Computed values

Task: estimate the DFT (r2SCAN) result for CsHTe (space group P2<sub>1</sub>/m) (remark: doubtful).
Answer: mean electron mass 0.69 m_e

Task: estimate the r2SCAN shifted to the HSE06 gap result for Tl<sub>3</sub>PbCd<sub>2</sub>F<sub>9</sub> (space group P-3m1).
Answer: onset of direct absorption at 1 per μm 4.47 eV, theoretical onset above band gap 0.06 eV, onset of direct absorption at 10 per μm 5.68 eV, direct absorption at 589 nm 0.00 per μm and efficiency of an ideal solar cell 0.5 μm thick by direct absorption 0.0 %